We ran r²SCAN on Pd6NbTe (No. 123) and found that its interband ε2 (0.5 eV) is 62, its interband ε2 (0.75 eV) is 30, its interband ε2 (1 eV) is 26, its interband ε2 (1.25 eV) is 34, its interband ε2 (1.5 eV) is 35 and its interband ε2 (2 eV) is 28.

When InZr7 (No. 225) is calculated with r²SCAN, the interband ε2 (3 eV) is 15 and the interband ε2 (5 eV) is 6.7.

When C15 Ir2Tm is calculated with r²SCAN, the interband ε2 (0.5 eV) is 77, the interband ε2 (0.75 eV) is 75, the interband ε2 (1 eV) is 69, the interband ε2 (1.25 eV) is 49, the interband ε2 (1.5 eV) is 39 and the interband ε2 (2 eV) is 38.

When Au3Ag2Pd3 (No. 71) is calculated with r²SCAN, the interband ε2 (3 eV) is 11 and the interband ε2 (5 eV) is 4.7.

We ran r²SCAN on Zn4MgTh (No. 191) and found that its interband ε2 (0.5 eV) is 66, its interband ε2 (0.75 eV) is 64, its interband ε2 (1 eV) is 43, its interband ε2 (1.25 eV) is 27, its interband ε2 (1.5 eV) is 29 and its interband ε2 (2 eV) is 23.

We ran r²SCAN on AlPd3Sc2 (No. 164) and found that its interband ε2 (3 eV) is 6.1 and its interband ε2 (5 eV) is 11.

When Cu4Ti2Sc (No. 139) is calculated with r²SCAN, the interband ε2 (0.5 eV) is 24, the interband ε2 (0.75 eV) is 23, the interband ε2 (1 eV) is 35, the interband ε2 (1.25 eV) is 24, the interband ε2 (1.5 eV) is 25 and the interband ε2 (2 eV) is 23.

We ran r²SCAN on Ru5Hf4Mg (No. 123) and found that its interband ε2 (0.5 eV) is 31, its interband ε2 (0.75 eV) is 13, its interband ε2 (1 eV) is 12, its interband ε2 (1.25 eV) is 13, its interband ε2 (1.5 eV) is 16 and its interband ε2 (2 eV) is 20.

We ran r²SCAN on Cu10CaBa (No. 47) and found that its interband ε2 (3 eV) is 7.6 and its interband ε2 (5 eV) is 5.1.

We ran r²SCAN on Al2ZnPd2 (No. 127) and found that its interband ε2 (0.5 eV) is 57, its interband ε2 (0.75 eV) is 28, its interband ε2 (1 eV) is 17, its interband ε2 (1.25 eV) is 16, its interband ε2 (1.5 eV) is 24 and its interband ε2 (2 eV) is 30.

When Al3Zn5 (No. 65) is calculated with r²SCAN, the interband ε2 (3 eV) is 10 and the interband ε2 (5 eV) is 1.4.

When ZnAu2Pd3 (No. 65) is calculated with r²SCAN, the interband ε2 (3 eV) is 9.7 and the interband ε2 (5 eV) is 4.6.

We ran r²SCAN on YbAu2Si2 (I4/mmm) and found that its interband ε2 (3 eV) is 15 and its interband ε2 (5 eV) is 6.8.

When BaPd2Ge (R-3m) is calculated with r²SCAN, the interband ε2 (0.5 eV) is 5.9, the interband ε2 (0.75 eV) is 5.3, the interband ε2 (1 eV) is 4.8, the interband ε2 (1.25 eV) is 5.7, the interband ε2 (1.5 eV) is 8.5 and the interband ε2 (2 eV) is 10.

We ran r²SCAN on Al3Rh2Ni (No. 123) and found that its interband ε2 (0.5 eV) is 31, its interband ε2 (0.75 eV) is 39, its interband ε2 (1 eV) is 33, its interband ε2 (1.25 eV) is 24, its interband ε2 (1.5 eV) is 17 and its interband ε2 (2 eV) is 12.

We ran r²SCAN on Mn5V4Hf (No. 123) and found that its interband ε2 (0.5 eV) is 44, its interband ε2 (0.75 eV) is 37, its interband ε2 (1 eV) is 33, its interband ε2 (1.25 eV) is 25, its interband ε2 (1.5 eV) is 20 and its interband ε2 (2 eV) is 18.

When InZn3Ag12 (No. 123) is calculated with r²SCAN, the interband ε2 (0.5 eV) is 97, the interband ε2 (0.75 eV) is 31, the interband ε2 (1 eV) is 12, the interband ε2 (1.25 eV) is 6.4, the interband ε2 (1.5 eV) is 4.8 and the interband ε2 (2 eV) is 6.6.

When Al2Zr (No. 194) is calculated with r²SCAN, the interband ε2 (0.5 eV) is 62, the interband ε2 (0.75 eV) is 44, the interband ε2 (1 eV) is 40, the interband ε2 (1.25 eV) is 33, the interband ε2 (1.5 eV) is 32 and the interband ε2 (2 eV) is 27.

When Zn6Ir5Ni (No. 65) is calculated with r²SCAN, the interband ε2 (3 eV) is 12 and the interband ε2 (5 eV) is 5.0.

We ran r²SCAN on In7Zn4La3 (No. 12) and found that its interband ε2 (3 eV) is 15 and its interband ε2 (5 eV) is 6.7.

We ran r²SCAN on Mg3Sn5 (Cmmm) and found that its interband ε2 (3 eV) is 9.8 and its interband ε2 (5 eV) is 2.5.

We ran r²SCAN on Ga5Ru6Mo (No. 71) and found that its interband ε2 (3 eV) is 22 and its interband ε2 (5 eV) is 8.7.

When ZnPdMgY (No. 216) is calculated with r²SCAN, the interband ε2 (3 eV) is 9.2 and the interband ε2 (5 eV) is 6.3.

We ran r²SCAN on Ga4InMg (No. 216) and found that its interband ε2 (3 eV) is 5.5 and its interband ε2 (5 eV) is 0.97.